Computed values

When rhombohedral Gd6WO12 (R-3, no. 148) is calculated with r²SCAN, the hole mass (in the ab plane) is 4.5 m_e and the hole mass (along c) is 11 m_e. When monoclinic RbMo3Cl7 (C2/c, no. 15) is calculated with r2SCAN+U+rVV10, the magnetic moment is 0.00 μB per atom. We ran r2SCAN+rVV10 with HSE06 band edges on a fluorine atom occupying a sulfur lattice site in hexagonal GaS (P-6m2, no. 187) (2i, frac. coords. 2/3 1/3 0.15) and found that its transition level above valence band (+1/0) is 1.18 eV, its transition level below conduction band (+1/0) is 1.22 eV, its transition level above valence band (0/-1) is 1.33 eV and its transition level below conduction band (0/-1) is 1.07 eV. When amorphous As49S22Sb16Se13 is calculated with r2SCAN+rVV10 (remark: a learned potential made the glass), the harmonic heat capacity (500 K) is 0.332 J/(g K) and the harmonic heat capacity (600 K) is 0.334 J/(g K). When monoclinic AsNO (Cc, no. 9) is calculated with DSH, the theoretical band gap is 5.74 eV. When TlAgPSe3 (P21/c) is calculated with r2SCAN+rVV10, the energy above hull is 0.0 meV/atom, the cohesive energy is 3.15 eV/atom, the density is 6.27 g/cm³ and the formation energy with spin-orbit coupling is -0.261 eV/atom. We ran r2SCAN+rVV10 on tetragonal CsPbBrCl2 (P4/mbm, no. 127) and found that its bulk modulus is 24 GPa. When hexagonal Rb2SnGe3O9 (P63/m, no. 176) is calculated with r²SCAN, the energy above hull is 0.0 meV/atom, the cohesive energy is 4.73 eV/atom, the density is 4.66 g/cm³ and the formation energy with spin-orbit coupling is -1.931 eV/atom. We ran r²SCAN on Ti4AsPN2 (P-6m2) and found that its absorption of a small sphere in water (400 to 700 nm) is 13 μm²/μm³ and its absorption of a small sphere in water (700 to 1350 nm) is 4.6 μm²/μm³. We ran HSE on a strontium atom occupying a silver lattice site in orthorhombic AgNiSbS3 (P212121, no. 19) and found that its transition level above valence band (+1/0) is 1.33 eV and its transition level below conduction band (+1/0) is 0.39 eV. When hexagonal CrP (P-6m2, no. 187) is calculated with r²SCAN, the permittivity at 633 nm (ε1) is 13 and the permittivity at 633 nm (ε2) is 20. When BaAcCrO4 (I4mm) is calculated with r2SCAN+U shifted to the HSE06 gap, the refractive index at long wavelengths is 2.09, the electronic permittivity is 4.37, the refractive index at 589 nm is 2.14, the birefringence at long wavelengths is 0.041, the birefringence at 589 nm is 0.045 and the Abbe number is 33. When MnPS3(001) on hexagonal Si3N4(10-10) is calculated with r2SCAN+rVV10 with HSE06 band edges, the valence offset (film less substrate) is -0.308 eV and the conduction offset (film less substrate) is -3.11 eV. When orthorhombic ScCoC2 (Amm2, no. 38) is calculated with r²SCAN, the density is 5.064 g/cm³, the mean distance to the nearest neighbour is 1.778 Å, the lattice constant a is 3.260 Å, the lattice constant b is 4.427 Å, the lattice constant c is 5.811 Å and the mean distance from the Sc site to its 14 nearest neighbours is 2.634 Å. We ran DD-r2SCANH with spin-orbit coupling on Bi2O3 (C2/c) and found that its theoretical band gap is 3.29 eV. Measurements on Bi2O3 (α) find a band gap of 2.85 eV (indirect). When Sb2OTe2 (C2/m) is calculated with r2SCAN+SOC, the valence spin splitting is 0.00 meV, the valence spin splitting coefficient α is 0.00 eV Å, the conduction spin splitting is 0.00 meV and the conduction spin splitting coefficient α is 0.00 eV Å. We ran r²SCAN on orthorhombic Zr3PdO (Cmcm, no. 63) (remark: metallic, and in good metals electrons carry most of the heat) and found that its bulk over shear modulus is 2.37, its longitudinal sound speed is 5.69 km/s, its transverse sound speed is 2.96 km/s, its mean sound speed is 3.31 km/s, its Debye temperature is 383 K and its minimum lattice thermal conductivity is 0.98 W/(m K). We ran r²SCAN on hexagonal YNi3Cu2 (P6/mmm, no. 191) and found that its colour CIELAB (L*) is 82, its colour CIELAB (a*) is 3, its colour CIELAB (b*) is 7 and its colour CIELAB (C*) is 7. We ran r2SCAN+U+rVV10 on monoclinic Rb4MnBr7 (C2/m, no. 12) and found that its mean Bader basin volume (Rb) is 28.7 Å³, its mean Bader basin volume (Mn) is 10.8 Å³ and its mean Bader basin volume (Br) is 39.7 Å³. We ran r2SCAN+rVV10 on monoclinic AgSn2Sb3 (Cc, no. 9) and found that its field gradient Vzz (Ag) is 3.06 ×10²¹ V/m² and its field gradient's asymmetry (Ag) is 0.71. When orthorhombic Cr3Al2B2 (Cmmm, no. 65) is calculated with r²SCAN, the bulk modulus is 160 GPa. When the (010) facet of monoclinic Ta2Co3Cu3 (Cm, no. 8) (5.4 Å thick film) is calculated with HISS (remark: doubtful: it includes the strain energy of another functional's geometry), the surface energy is 2.77 J/m². We ran r²SCAN on monoclinic Ag5Se2F2 (C2/m, no. 12) and found that its colour CIELAB (L*) is 50, its colour CIELAB (a*) is 4, its colour CIELAB (b*) is -7 and its colour CIELAB (C*) is 8. We ran HSE on tetragonal CuMnIO6 (P42nm, no. 102) and found that its theoretical least direct gap is 2.00 eV and its theoretical band gap with spin-orbit coupling is 1.74 eV. When Al2Te3 (I41md) is calculated with HSE, the theoretical band gap is 2.45 eV. When Al2Te3 (phase not stated) is measured, the band gap is 2.5 eV. When tetragonal Zn5Ga3 (I-4m2, no. 119) is calculated with r²SCAN, the volume is 15.4 Å³ per atom. When orthorhombic Cs2LiAlSb2 (Ibam, no. 72) is calculated with r2SCAN+rVV10 shifted to the HSE06 gap, the refractive index at long wavelengths is 2.73, the electronic permittivity is 7.45, the refractive index at 589 nm is 3.36, the birefringence at long wavelengths is 0.217, the birefringence at 589 nm is 0.517 and the onset of direct absorption at 1 per μm is 1.99 eV. We ran r²SCAN on Mg8Pt2In (C2/m) and found that its states at the Fermi level is 0.32 per eV per atom. When a germanium atom occupying a phosphorus lattice site in β-ZnP2 (P21/c, no. 14) (atomic position 4e: 0.08, 0.74, 0.89) is calculated with DD-RSH-CAM, the zero phonon line (hole capture at charge -1) is 1.01 eV, the relaxation energy (hole capture at charge -1) is 0.18 eV, the mean phonon energy (hole capture at charge -1) is 29 meV, the lower bound on the Huang Rhys factor (hole capture at charge -1) is 6.1, the classical barrier to nonradiative capture (hole capture at charge -1) is 0.97 eV and the emission peak if radiative (hole capture at charge -1) is 0.83 eV. When MnIn5Br8 (R3m) is calculated with r2SCAN+U+rVV10, the field gradient Vzz (Mn) is -0.12 ×10²¹ V/m², the field gradient's asymmetry (Mn) is 0.00, the quadrupole coupling size (Mn) is 0.956 MHz and the highest NQR line (Mn) is 0.287 MHz. When MgZn4Se2Te3 (R3m) is calculated with HSE, the volume is 27.4 Å³ per atom. We ran RPBE on the (100) facet of cubic Fe13Ge3 (Pm-3m, no. 221) and found that its adsorption energy of whole N2 in RPBE is -0.24 eV.